| Crystal | Space group | Theory | Result |
|---|---|---|---|
| SiAsPo₃ | R-3 | r2SCAN+rVV10 | unit cell volume (hexagonal axes) 950.7 Å³; number of formula units Z 6 |
| ordered PbGe₀.₅Si₀.₅P₂ | I-4 | PET-OMat-S (machine-learned potential) | volume of the conventional unit cell 384.8 Å³; number of atoms in the cell 16 |
| RhZrAs | F-43m | r2SCAN | conventional cell volume (Z = 4) 223.9 Å³ |
| ZnMgO₂ | R3m | PBE+D3 | conventional cell volume (hexagonal axes) 144.7 Å³; number of formula units Z 3; volume per atom 12.06 Å³ |